Simulation summary

Ni2Sc2O7 in No. 227, H at an interstitial site (H_{i}), host decomposition products as atomic reservoirs by r2SCAN with HSE06 band edges → defect formation energy E^f for a mid-gap Fermi level 0.47 eV
BaGeTeO6 in No. 149, Ge antisite on the Te site (Ge_{Te}), at the defect's most favorable μ limit by r2SCAN with HSE06 band edges → defect formation energy E^f for a mid-gap Fermi level 3.07 eV
KBOF2 in No. 14, Si substitutional on B (Si_{B}), Wyckoff position 4e (0.35, 0.23, 0.87), at the chemical potential limit most favorable to the defect by r2SCAN with HSE06 band edges → defect formation energy E^f for a mid-gap Fermi level 0.79 eV
AgGaS2 in No. 33, F substitutional on S (F_{S}), lattice site 4a (0.1 0.14 0.61), growth environment most favourable for its incorporation by r2SCAN with HSE06 band edges → defect formation energy E^f for a mid-gap Fermi level 1.09 eV
BiO(IO3) in No. 29, Li at an interstitial site (Li_{i}), host decomposition products as atomic reservoirs by r2SCAN+rVV10 with HSE06 band edges (remark: further charges may be stable) → defect formation energy E^f for a mid-gap Fermi level 1.45 eV
monoclinic AlNbO4 in No. 12, interstitial Al (Al_{i}), at the defect's most favorable μ limit by r2SCAN with HSE06 band edges → defect formation energy E^f for a mid-gap Fermi level 0.28 eV
Ag2SeO3 in No. 14, Ag vacancy defect (v_{Ag}), Wyckoff position 4e at (0.22, 0.75, 0.1), chemical potentials fixed by the host's decomposition products by r2SCAN with HSE06 band edges (remark: further charges may be stable) → defect formation energy E^f for a mid-gap Fermi level 0.19 eV
In3AsP2 in Cc, O on P's site, site 4a at 0.38 0.42 0.13, in the growth that favours it most by r2SCAN+rVV10 with HSE06 band edges → defect formation energy E^f for a mid-gap Fermi level 1.42 eV